DFT results

With r²SCAN+rVV10, we obtain for Cs₆Au₂ICl₃ in C2/m a volume of the conventional unit cell of 1086 Å³, a number of formula units Z of 2 and a volume per atom of 45.23 Å³.
Calculations on ordered Hf₀.₂₅Zr₀.₇₅O₂ in Immm with SevenNet-l3i5 (machine-learned potential) yield a cell volume V of 316.3 Å³ and a number of atoms in the cell of 24.
With r²SCAN+D3(BJ), we obtain for Fe₃GeTe₂ in P6₃/mmc a cell volume V (Z = 2) of 233.0 Å³ and a volume per atom of 19.42 Å³.
With PET-OMat-S (machine-learned potential), we obtain for Sr2Pb4Te3Se3 in C2/m a unit cell volume (24 atoms) of 802.8 Å³.
With PBEsol, we obtain for AgCoS₂ in P6₃/mmc a volume of the unit cell of 132.1 Å³ and a number of formula units Z of 2.
With optB86b-vdW, we obtain for Li₁₈Cu₅Cl₁₅ in Amm2 a conventional cell volume (Z = 2) of 1220 Å³.
Calculations on Ti₆Fe₇Zn₅ in P6₃/mmc with r²SCAN yield a cell volume V of 499.7 Å³, a number of formula units Z of 2 and a volume per atom of 13.88 Å³.
With r²SCAN, we obtain for La₂NiFeO₆ in R3̄ a conventional cell volume (hexagonal axes, Z = 3) of 348.6 Å³.
With PET-OMAD-S (machine-learned potential), we obtain for Na₆AsPSe₈ in P4̄ a unit cell volume of 383.9 Å³ and a number of atoms in the cell of 16.
Calculations on HfO₂ in Pca2₁ with PBEsol yield a unit cell volume of 130.6 Å³ and a number of formula units Z of 4.
With PBE, we obtain for hcp Re in P6₃/mmc a conventional cell volume of 29.86 Å³, a number of atoms in the cell of 2 and a volume per atom of 14.93 Å³.
Calculations on LiFe(SO4)F in C2/m with r²SCAN+U yield a cell volume of 359.4 Å³, a number of formula units Z of 4 and a volume per atom of 11.23 Å³.
With r²SCAN, we obtain for MgCuBe in P4122 a volume of the unit cell (12 atoms) of 152.4 Å³.
With PBEsol, we obtain for HfRh₃B in Pm3̄m a volume of the unit cell (Z = 1) of 67.85 Å³.
Calculations on AlNbO4 in F-43m with SOGGA11 yield a conventional cell volume of 571.2 Å³ and a number of atoms in the cell of 24.
With EAM (force field), we obtain for Ta3Mo5 in Imm2 a unit cell volume (Z = 2) of 262.5 Å³ and a volume per atom of 16.41 Å³.